Computed values

[DFT (r2SCAN)] orthorhombic TaFe5 in Cmmm: worst-axis ρ0λ = 15.6 ×10⁻¹⁶ Ω m², current spin polarisation P = 18 %
[DFT (r2SCAN)] Ti3Pt5 in Ibam: N(EF) including spin-orbit coupling = 0.55 per eV per atom, atomisation energy per atom including spin-orbit effects = 5.96 eV/atom